First-principles data

Q: What does r²SCAN+rVV10 give for Pm-3n V3Sb(100) on P42/mnm SnO2(100) (remark: this method failed a lab check: work of separation)?
A: The work per unit area to separate the interface into two free surfaces is 3.91 J/m².

Task: estimate the r²SCAN+rVV10 result for Fm-3m InTe(110) on P42/nmc ZrO2(100) (remark: this method failed a lab check: work of separation).
Answer: work per unit area to separate the interface into two free surfaces 0.753 J/m²